Simulation summary

gallium-doped GeO$_{2}$ with a dopant concentration of 10^15 cm⁻³, annealed at 1100 °C after growth at 1100 °C, an anion share of 1 and a hydrogen partial pressure of 10^0 bar | HSE (33% exact exchange) with charged-cell correction (remark: hydrogen from H2 or its compound with the anion, whichever gives it the lower chemical potential) | acceptor energy level 0.682 eV
(Mg, In)-codoped AlN (10^16.2 and 10^19 cm⁻³, respectively) grown at 700 °C, an anion share of 1 and a hydrogen partial pressure of 10^0 bar | VASP (PBEsol with hybrid band edges) (remark: hydrogen from H2 or its compound with the anion, whichever gives it the lower chemical potential) | acceptor energy level 1.22 eV
10^19 cm⁻³ Zn-doped CuGaSe$_{2}$ from growth at 850 °C, Cu share 1 and anion share 1 | Our DFT code (r²SCAN) | acceptor energy level 0.0408 eV
Cu$_{2}$O grown in a hydrogen ambient (10^0 bar, 990 °C, anion share 0.45) with Li at a doping level of 10^19.6 cm⁻³ | VASP (PBEsol with hybrid band edges) (remark: hydrogen from H2 or its compound with the anion, whichever gives it the lower chemical potential) | acceptor energy level 0.145 eV | log10 of the compensating charge concentration in cm⁻³ 19.37 | base-10 logarithm of the equilibrium solubility in cm⁻³ 21.20 | thermodynamic supersaturation -0.402 eV